formula & symmetry & method & result \\
\hline
wurtzite GaP & P63mc & DFT (LDA) & unit cell volume (4 atoms) 80.22 Å³ \\
Ti$_2$S$_2$TeSe & P3m1, No. 156 & PBE+D3(BJ) & unit cell volume (12 atoms) 246.6 Å³; volume per atom 20.55 Å³ \\
Ca$_2$MgO$_3$ & Immm, No. 71 & TM & unit cell volume 149.7 Å³; number of formula units Z 2 \\
YZrB$_4$ & Pmmm, No. 47 & DFT-PBE & unit cell volume 66.76 Å³; number of atoms in the cell 6 \\
Rh$_2$LiSi$_2$ & P4/mbm, No. 127 & HISS & unit cell volume 130.5 Å³; number of formula units Z 2 \\
ferroelectric lithium tantalate & - & DFT (r2SCAN) & unit cell volume (hexagonal axes, Z = 6) 315.3 Å³; volume per atom 10.51 Å³ \\
mercury telluride & P4$_2$/mnm, No. 136 & DFT-PBEsol & unit cell volume 293.2 Å³; number of formula units Z 4 \\
lead sulfide & R3m, No. 160 & DFT (r2SCAN) & unit cell volume (hexagonal axes) 573.3 Å³; number of formula units Z 9 \\
Ga$_3$AlN$_2$P$_2$ & Cm, No. 8 & PET-OMAD-S (machine-learned potential) & unit cell volume 242.3 Å³; number of atoms in the cell 16 \\
Ba$_2$RhH$_5$ & I4mm, No. 107 & DFT (r2SCAN) & unit cell volume 259.4 Å³; number of atoms in the cell 16 \\
Al$_2$GeSiO$_7$ & Cm, No. 8 & DFT-PBE & unit cell volume 237.1 Å³; number of formula units Z 2 \\
IrSi$_2$ & Fm$\bar{3}$m, No. 225 & DFT-PBEsol & unit cell volume 182.9 Å³; number of formula units Z 4; volume per atom 15.25 Å³ \\
VGa & Cmcm, No. 63 & DFT (r2SCAN) & unit cell volume (8 atoms) 111.3 Å³ \\
orthorhombic manganese phosphide & Pnma, No. 62 & PET-OMat-S (machine-learned potential) & unit cell volume (8 atoms) 96.68 Å³ \\
Cs$_3$SrCr$_2$Br$_9$ & P$\bar{3}$m1, No. 164 & r2SCAN+U+rVV10 & unit cell volume 495.6 Å³; number of formula units Z 1 \\
Ni3Sn-type Mn$_3$Sn & - & hybrid DFT (HSE06) & unit cell volume (Z = 2) 147.2 Å³; volume per atom 18.40 Å³ \\
MgZn3Se4 & R3m & r2SCAN+D3(BJ) & unit cell volume (hexagonal axes) 556.8 Å³; number of formula units Z 3; volume per atom 23.20 Å³ \\
monoclinic benzene (C6H6) & P21/c & r2SCAN+D3(BJ) & unit cell volume 219.7 Å³; number of formula units Z 2 \\
Li$_{15}$Ta$_{16}$O$_{48}$ & R3, No. 146 & DFT (r2SCAN) & unit cell volume (hexagonal axes, Z = 3) 2531 Å³; volume per atom 10.68 Å³ \\
SiGe$_7$ & Cm, No. 8 & r2SCAN+rVV10 & unit cell volume 357.5 Å³; number of formula units Z 2 \\
La$_3$Al$_5$O$_{12}$ garnet & - & hybrid DFT (HSE06) & unit cell volume 1898 Å³; number of formula units Z 8; volume per atom 11.86 Å³ \\
KCoVS$_3$ & P2$_1$/m, No. 11 & DFT (r2SCAN) & unit cell volume (Z = 2) 239.0 Å³; volume per atom 19.92 Å³ \\
HfHg & P4/mmm, No. 123 & DFT (r2SCAN) & unit cell volume (Z = 1) 41.20 Å³; volume per atom 20.60 Å³ \\
CuAl$_4$ & R$\bar{3}$m, No. 166 & HISS & unit cell volume (hexagonal axes) 227.0 Å³; number of formula units Z 3 \\